Computed values

Co2RhPt (P3m1)
functional: optB88-vdW
remark: another spin order may be lower
total spin moment per formula unit: 4.15 μB

tetragonal B3Cr5 (I4/mcm, tetragonal)
functional: r2SCAN
total spin moment per formula unit: 0.00 μB

triclinic GaSn5Sr (P1, triclinic)
functional: r2SCAN
total spin moment per formula unit: 0.00 μB

monoclinic hafnium fluoride (C2/m, monoclinic)
functional: r2SCAN+rVV10
total spin moment per formula unit: 0.00 μB

FeCu (I41/amd)
functional: PBE
remark: another spin order may be lower
total spin moment per formula unit: 2.44 μB

orthorhombic BLaRh2 (Cmcm, orthorhombic)
functional: r2SCAN
total spin moment per formula unit: 0.00 μB

tetragonal AlAu2Ti (P4/mmm, tetragonal)
functional: WC
total spin moment per formula unit: 0.94 μB

monoclinic Cs3GeH3K2N2O3 (Pc, monoclinic)
functional: r2SCAN
total spin moment per formula unit: 0.00 μB

trigonal O12Sb3SnTl2 (P312, trigonal)
functional: r2SCAN+rVV10
total spin moment per formula unit: 0.00 μB

cubic Cu7Nb (Fm-3m, cubic)
functional: r2SCAN
total spin moment per formula unit: 1.82 μB

hexagonal Co4CuY (P-6m2, hexagonal)
functional: r2SCAN
total spin moment per formula unit: 5.87 μB

ZrCr6Ga6 (Immm)
functional: PBE
total spin moment per formula unit: 0.00 μB

rhombohedral NaS4Zr2 (R-3m, rhombohedral)
functional: r2SCAN
total spin moment per formula unit: 0.00 μB

Zr10O14N2Se3 (I-4m2)
functional: r2SCAN+rVV10
total spin moment per formula unit: 0.00 μB

tetragonal MnPt2Ti (I4/mmm, tetragonal)
functional: HSE06
remark: other calculations of this phase find no net moment
total spin moment per formula unit: 4.64 μB

rhombohedral Li4NpSe8Y3 (R-3m, rhombohedral)
functional: r2SCAN
total spin moment per formula unit: 0.00 μB

rhombohedral AlRhRu3SiTiZr (R3m, rhombohedral)
functional: HSE06
total spin moment per formula unit: 0.00 μB

monoclinic CaCo2O6Pd (C2/m, monoclinic)
functional: r2SCAN
total spin moment per formula unit: 0.00 μB

SnS (Pnma)
functional: HSE06+D3
total spin moment per formula unit: 0.00 μB

Fe2Cr3O12 (P21/c)
functional: PBEsol
remark: not the ground state
total spin moment per formula unit: 10.00 μB

hexagonal AuTl (P63/mmc, hexagonal)
functional: r2SCAN
total spin moment per formula unit: 0.00 μB

orthorhombic MoNbO4 (P21212, orthorhombic)
functional: r2SCAN+U
total spin moment per formula unit: 0.00 μB

cubic F12Li3NaNi4 (Im-3, cubic)
functional: r2SCAN+U
total spin moment per formula unit: 0.00 μB

trigonal S4VW (P-3m1, trigonal)
functional: optB86b-vdW
remark: another spin order may be lower
total spin moment per formula unit: 0.70 μB